BaF6NiSr (space group P-31c) was studied in HSE06, where its calculated E_g (direct) equals 6.56 eV.
CsH3Mn (space group P6_3/mmc) was studied in HSE06, where its calculated E_g (direct) equals 2.41 eV.
ordered In0.5Ga0.5F2 (space group C2/c) was studied in HSE06, where its calculated E_g (direct) equals 3.89 eV and its calculated band-gap energy (incl. SOC) equals 3.52 eV.
Within HSE06, rhombohedral KNbO3 is found to have a calculated E_g (direct) of 4.63 eV.
Within r2SCAN+rVV10, C16H32Cl2Ga2N2O2 (space group P-1) is found to have a calculated E_g (direct) of 3.19 eV.
CsAuH4 (space group C2/c) was studied in HSE06, where its calculated E_g (direct) equals 5.05 eV, its calculated band-gap energy (incl. SOC) equals 4.71 eV and its calculated smallest direct gap including spin–orbit coupling (SOC) equals 4.94 eV.
AgMoO6P (space group P2_1/c) was studied in HSE06, where its calculated E_g (direct) equals 3.36 eV and its calculated band-gap energy (incl. SOC) equals 3.30 eV.
Within GW (G₀W₀@r2SCAN), ScV3O9 (space group C2/c) is found to have a calculated E_g (direct) of 4.79 eV, a Z factor at the valence band edge of 0.72 and a renormalisation factor Z at the conduction-band minimum of 0.73.